Simulation summary

| compound | space group | theory | remark | result |
|---|---|---|---|---|
| antimony sulfoiodide | Pnma | PBE+D3(BJ) | - | conventional cell volume (12 atoms) 345.6 Å³; volume per atom 28.80 Å³ |
| CrMoO6 | P4mm | PBE+U | - | conventional cell volume 119.4 Å³; number of formula units Z 1; volume per atom 14.92 Å³ |
| Ga8P7Sb | I-42m | HSE06 | - | conventional cell volume 680.8 Å³; number of formula units Z 2 |
| MgCdSe2 | P3m1 | LDA | - | conventional cell volume 105.4 Å³; number of formula units Z 1 |
| Ni2Mn3GaO8 | P2/c | PBE+U | - | conventional cell volume (28 atoms) 309.4 Å³ |
| HfV3 | P4/nmm | r2SCAN | - | conventional cell volume (Z = 2) 123.6 Å³ |
| GaVCGe | P3m1 | PBEsol | doubtful | conventional cell volume 124.3 Å³; number of atoms in the cell 8 |
| Ta2BP | R-3m | SevenNet-0 (machine-learned potential) | - | conventional cell volume (hexagonal axes, 12 atoms) 173.3 Å³ |
| Sr2CaRuO6 | I4/m | r2SCAN | - | conventional cell volume (Z = 2) 270.9 Å³ |
| potassium tantalate | Pm-3m | MACE-MPA-0 (machine-learned potential) | - | conventional cell volume 65.47 Å³; number of formula units Z 1 |
| ordered CaS0.5Te0.5 | P-6m2 | PBEsol | - | conventional cell volume 133.3 Å³; number of atoms in the cell 4 |
| RbCsSc2S4 | P-6m2 | PBEsol | - | conventional cell volume 192.9 Å³; number of formula units Z 1 |
| Sn2Si2Ge | Cm | SevenNet-0 (machine-learned potential) | - | conventional cell volume 536.4 Å³; number of formula units Z 4 |
| TaPt2 | Cmcm | HSE06 | - | conventional cell volume (12 atoms) 192.2 Å³ |
| Pb6SnTe7 | R-3m | GFN1-xTB (tight binding) | - | conventional cell volume (hexagonal axes) 1235 Å³; number of formula units Z 3; volume per atom 29.41 Å³ |
| MnNi3 | I4/mmm | r2SCAN | - | conventional cell volume 89.84 Å³; number of atoms in the cell 8 |